We ran SCAN+rVV10 on Cs2AsF5 (space group I4mm) and found that its unit cell volume is 346.1 Å³ and its number of atoms in the cell is 16.

We ran DFT-LDA on BeCd2STe2 (space group I-4m2) and found that its unit cell volume is 308.0 Å³, its number of formula units Z is 2 and its volume per atom is 25.67 Å³.

When hcp Al (space group P6_3/mmc, no. 194) is calculated with EAM (force field), the unit-cell volume is 33.53 Å³ and the number of atoms in the cell is 2.

When Cu2Al (space group Cmc21) is calculated with r2SCAN meta-GGA, the unit cell volume is 153.4 Å³, the number of atoms in the cell is 12 and the volume per atom is 12.79 Å³.

When RuMnYO6 (space group P-31c, no. 163) is calculated with r2SCAN meta-GGA, the volume of the unit cell is 211.7 Å³ and the number of formula units Z is 2.

We ran HSE06 hybrid DFT on BaLa2PbO6 (space group R-3) and found that its cell volume (hexagonal axes, Z = 3) is 533.9 Å³ and its volume per atom is 17.80 Å³.

When SrYAl3O7 (space group Cmm2) is calculated with HSE06 hybrid DFT, the unit-cell volume is 620.6 Å³ and the number of atoms in the cell is 48.

We ran LAK on Al4Ni3 (space group R-3m, no. 166) and found that its cell volume (hexagonal axes) is 278.1 Å³ and its number of atoms in the cell is 21.

We ran r2SCAN meta-GGA on ScB2 (space group I4_1/amd, no. 141) and found that its unit cell volume is 120.1 Å³ and its number of formula units Z is 4.

When GeSbTe3 (space group R3m, no. 160) is calculated with DFT-LDA, the conventional cell volume (hexagonal axes, 15 atoms) is 425.1 Å³ and the volume per atom is 28.34 Å³.

When Cu4FeS4 (space group I-42m, no. 121) is calculated with HSE06 hybrid DFT, the cell volume (Z = 2) is 309.7 Å³.

We ran DFT (PBEsol) on CuAg3Co3Rh (space group P-4m2, no. 115) and found that its volume of the conventional unit cell is 106.6 Å³, its number of formula units Z is 1 and its volume per atom is 13.32 Å³.